DFT results

formula & symmetry & method & depth of the electron polaron state below the conduction band minimum [eV] & electron self-trapping energy [eV] & self-trapping energy EST of an electron polaron on a metal or metalloid atom [eV] \\
\hline
foordite SnNb2O6 & - & r2SCAN & 0.91 & 0.18 & 0.18 \\
cubic Y2O3 & Ia-3 & r2SCAN & 1.62 & 0.40 & 0.40 \\